First-principles data

Q: What does r²SCAN give for ScTaB4 (P6/mmm, No. 191) (constrained to the ScVB4 lattice)?
A: The basal-plane ρe-ph at 300 K is 5.137 μΩ cm, the c-axis electron-phonon resistivity at 300 K is 8.957 μΩ cm, the e-ph coupling constant is 0.169 and the electron mean free path (EMFP) at 300 K is 34.04 nm.

Task: estimate the r²SCAN result for BaAuSi2Ge (I4mm, No. 107).
Answer: basal-plane ρe-ph at 300 K 14.97 μΩ cm, c-axis electron-phonon resistivity at 300 K 97.64 μΩ cm, e-ph coupling constant 0.452 and electron mean free path (EMFP) at 300 K 9.784 nm

Task: estimate the r²SCAN result for TiMo3 (P4/mmm).
Answer: basal-plane ρe-ph at 300 K 7.905 μΩ cm, c-axis electron-phonon resistivity at 300 K 7.645 μΩ cm, e-ph coupling constant 0.407 and electron mean free path (EMFP) at 300 K 9.239 nm

Q: What does r²SCAN give for WIr (P4/mmm, No. 123)?
A: The basal-plane ρe-ph at 300 K is 7.476 μΩ cm, the c-axis electron-phonon resistivity at 300 K is 8.110 μΩ cm, the e-ph coupling constant is 0.365 and the electron mean free path (EMFP) at 300 K is 12.91 nm.